DFT results

| formula | space group | theory | result |
|---|---|---|---|
| TlSnBr3 | R3c | r2SCAN+rVV10 | electron mass (in the ab plane) 0.78 m_e; electron mass (along c) 0.96 m_e |
| Mg2ScN | R-3m | HSE06 | lowest optical phonon at the zone centre (negative if imaginary) 53.36 cm⁻¹ |
| KNi4O8 | R-3m | r2SCAN+U | density 3.78 g/cm³; energy above competing phases 35 meV/atom |
| Ag6ZnF8 | R-3 | r²SCAN | mean Bader charge (Ag) 0.75 e; mean Bader charge (Zn) 1.50 e; mean Bader charge (F) -0.75 e |
| Ba2Ti11O24 | P1 | HSE06 | theoretical band gap with spin-orbit coupling 4.36 eV |
| LaLiCu2Ni2 | P-3m1 | RPA@r2SCAN | energy of formation -0.05 eV per atom |
| Ca2W3O8 | Cm | r2SCAN+U | theoretical non-polar reference's band gap 0.35 eV |
| IrRh3Al12 | Imm2 | SCAN | density of states within about 0.4 eV of the Fermi level 0.217 states/eV per atom |